{"compound": "SbBN2", "space_group": "P-4m2", "method": "PBE", "remark": "doubtful: it relaxed to a cell whose proportions differ from the given one's by over 8%", "ΔH_f [eV atom⁻¹]": 0.43}
{"compound": "orthorhombic Li9BiSb2", "space_group": "Immm", "method": "PBEsol", "ΔH_f [eV atom⁻¹]": -0.62}
{"compound": "orthorhombic TlIn3Br4", "space_group": "Pmmn", "method": "optB86b-vdW", "ΔH_f [eV atom⁻¹]": -0.73}
{"compound": "tetragonal CrVMoO6", "space_group": "P4_2nm", "method": "r2SCAN", "ΔH_f [eV atom⁻¹]": -2.36}
{"compound": "ZrIrPtCu", "space_group": "Pmmm", "method": "r2SCAN", "ΔH_f [eV atom⁻¹]": -0.75}
{"compound": "rhombohedral Bi2SCl", "space_group": "R-3m", "method": "r2SCAN+rVV10", "ΔH_f [eV atom⁻¹]": -0.56}
{"compound": "rhombohedral NaHF2", "space_group": "R-3m", "expt.": "formation enthalpy = -906 kJ/mol (298 K)", "method": "PBE", "ΔH_f [eV atom⁻¹]": -2.25}
{"compound": "tetragonal ZrHg", "space_group": "P4/mmm", "method": "r2SCAN", "ΔH_f [eV atom⁻¹]": -0.25}
{"compound": "tetragonal K4PbMnTe4", "space_group": "I-4", "method": "PBE", "ΔH_f [eV atom⁻¹]": -0.71}
{"compound": "tetragonal HfNbGe2", "space_group": "P4/mmm", "method": "r2SCAN", "ΔH_f [eV atom⁻¹]": -0.40}
{"compound": "monoclinic Ga5AlN3Sb3", "space_group": "Pm", "method": "r2SCAN", "remark": "doubtful: it includes the strain energy of another functional's geometry", "ΔH_f [eV atom⁻¹]": -0.15}
{"compound": "orthorhombic Ga4PAs2Sb", "space_group": "Pmm2", "method": "PBEsol", "ΔH_f [eV atom⁻¹]": -0.26}